Simulation summary

| Compound | Method | Spacing [Å] |
|---|---|---|
| Ru(0001)/scheelite-type HfGeO₄(001) | r²SCAN+rVV10 | 1.49 |
| Cu(111)/rock salt-type VC(110) | r²SCAN+rVV10 | 1.85 |
| Au(111) on Ga2O3(100) (β-gallia structure) | r²SCAN+rVV10 | 2.69 |
| V(110)/Ti-terminated 211 MAX-type Ti₂AlC(0001) | r²SCAN+rVV10 | 2.39 |
| Ni(001)/In₂O₃(110) (bixbyite type) | r²SCAN+rVV10 | 1.66 |
| Cu(111)/B-type pentoxide-type Ta₂O₅(110) | r²SCAN+rVV10 | 2.04 |
| CoAl(110) on HfO2(111) (baddeleyite structure) | r²SCAN+rVV10 | 1.55 |
| Al₃Sc(111)/C-terminated tungsten carbide-type WC(0001) | r²SCAN+rVV10 | 1.10 |